Calculated properties

BiF5 (I4/m) by r2SCAN+rVV10 → volume of the unit cell (Z = 2) 168.8 Å³
hexagonal PbNiPrH2 (No. 194) by r2SCAN → volume of the unit cell 149.2 Å³, number of formula units Z 2, volume per atom 14.92 Å³
orthorhombic In4AuCa (No. 63) by r2SCAN → volume of the unit cell 589.2 Å³, number of formula units Z 4, volume per atom 24.55 Å³
hcp elemental ruthenium by CHGNet 0.3.0 (machine-learned potential) → volume of the unit cell 27.92 Å³, number of atoms in the cell 2, volume per atom 13.96 Å³
hexagonal ScYCO (No. 186) by PBEsol → volume of the unit cell 120.4 Å³, number of atoms in the cell 8
tetragonal InNbTa2 (No. 123) by r2SCAN → volume of the unit cell (Z = 1) 75.12 Å³
cubic InLu3C (No. 221) by PBEsol → volume of the unit cell (Z = 1) 105.1 Å³, volume per atom 21.03 Å³
cubic PbSr3O4 (No. 221) by HSE03 → volume of the unit cell 138.6 Å³, number of formula units Z 1, volume per atom 17.32 Å³
orthorhombic Pu2F5 (No. 72) by r2SCAN+U → volume of the unit cell 384.7 Å³, number of atoms in the cell 28
rhombohedral BaLi4Te3 (No. 166) by r2SCAN+rVV10 → volume of the unit cell (hexagonal axes) 673.2 Å³, number of atoms in the cell 24
hexagonal RuMo (No. 187) by PBEsol → volume of the unit cell 28.60 Å³, number of formula units Z 1
CaNbNO2 (P4mm) by MACE-MPA-0 (machine-learned potential) → volume of the unit cell (5 atoms) 69.34 Å³, volume per atom 13.87 Å³
HP1-silicon(IV) sulfide (No. 14) by HSE06+D3 → volume of the unit cell 286.5 Å³, number of formula units Z 4
trigonal ZnAgYF6 (No. 163) by r2SCAN → volume of the unit cell 270.0 Å³, number of formula units Z 2, volume per atom 15.00 Å³
In3AlN2Sb2 (Amm2) by PBEsol → volume of the unit cell 706.1 Å³, number of formula units Z 4
monoclinic FeSb2F8 (No. 12) by PBEsol → volume of the unit cell (Z = 2) 325.0 Å³, volume per atom 14.77 Å³
tetragonal WO2Se (No. 123) by PBE → volume of the unit cell (4 atoms) 73.54 Å³
tetragonal ordered Mg0.2Cd0.8Se (No. 119) by PBEsol → volume of the unit cell (20 atoms) 555.9 Å³, volume per atom 27.79 Å³
tetragonal BiZrY (No. 129) by SevenNet-0 (machine-learned potential) → volume of the unit cell (Z = 2) 162.9 Å³
orthorhombic LaGaO3 (Pnma) by rVV10 → volume of the unit cell 248.6 Å³, number of atoms in the cell 20, volume per atom 12.43 Å³
orthorhombic ZnAu2Pd2 (No. 69) by r2SCAN+SOC → volume of the unit cell 309.3 Å³, number of atoms in the cell 20
tetragonal Cd2GeTe4 (No. 82) by r2SCAN → volume of the unit cell (Z = 2) 472.6 Å³
hexagonal BeNaAs (No. 187) by PBEsol+D3(BJ) → volume of the unit cell 53.84 Å³, number of formula units Z 1, volume per atom 17.95 Å³
Ti2BBr2 (R-3m) by rev-vdW-DF2 → volume of the unit cell (hexagonal axes, Z = 3) 269.5 Å³